Calculated properties

crystal & symmetry & case & functional & remark & result \\
\hline
(101) Sc$_{11}$Si$_{10}$ surface & I4/mmm & terminated by Sc over 2 Si & r²SCAN & - & electron work function 3.98 eV \\
10H-ZnS & P63mc & - & r²SCAN & - & u$_{rms}$,∥c(Zn, 298 K) 0.103 angstrom; √⟨u_⊥c²⟩ of Zn at 298 K 0.102 angstrom; u$_{rms}$,∥c(S, 298 K) 0.090 angstrom; √⟨u_⊥c²⟩ of S at 298 K 0.090 angstrom \\
AlTh$_{2}$H$_{4}$ & I4/mcm & - & r²SCAN & - & worst-axis resistivity scaling figure of merit ρ$_{0}$ × λ 30.5 ×10⁻¹⁶ Ω m² \\
NaK$_{3}$S$_{2}$ & Ibam & - & r²SCAN+rVV10 shifted to the HSE06 gap & - & n$_{∞}$ 1.82; electronic contribution to the dielectric constant 3.29; refractive index at 589 nm 1.89; long-wavelength Δn 0.018; birefringence (λ = 589 nm) 0.020; Abbe value 15 \\
Cu$_{5}$LaBa$_{2}$S$_{6}$ & C2/m & - & r²SCAN & - & largest ω$_{LO}$ among the polar modes 380 cm-1 \\
Hg$_{3}$ZnMg$_{2}$O$_{6}$ & C2/m & - & r²SCAN & without LO-TO splitting & maximum zone-center phonon frequency (no LO-TO splitting) 674 cm-1 \\
Ga$_{4}$Ni$_{6}$Sr & P$\bar{6}$m2 & - & r²SCAN & - & Ni–Ga nearest-neighbor distance 2.38 angstrom; Sr–Ga nearest-neighbor distance 3.06 angstrom \\
ZnAgNaF$_{4}$ & Imma & - & r²SCAN shifted to the HSE06 gap & - & E$_{onset}$ (direct absorption, α = 1/μm) 4.23 eV; calculated absorption onset energy minus bandgap 0.45 eV; E$_{onset}$ (direct absorption, α = 10/μm) 6.67 eV; coefficient of direct absorption for 589 nm light 0.00 per μm; theoretical maximum power conversion efficiency of a 0.5 μm thick solar cell from direct absorption 0.0 % \\
NbHf$_{2}$C$_{3}$ & P$\bar{3}$m1 & - & r²SCAN & - & mean on-site force constant Φ$_{ii}$ of Hf 290 N/m; mean on-site force constant Φ$_{ii}$ of Nb 224 N/m; mean on-site force constant Φ$_{ii}$ of C 231 N/m \\
CuAg2Zn5 & I4/mmm & - & r²SCAN & - & wavelength of the reflectance dip 470 nm; reflectivity at the dip wavelength 64 % \\
(012) BiCa$_{8}$Li$_{2}$Na$_{2}$Sb$_{3}$O$_{4}$ surface & Pmmm & - & r²SCAN+rVV10 & - & surface formation energy 1.00 J m⁻² \\
SiGe & R3 & - & GAM & - & volume 20.3 Å^3/atom \\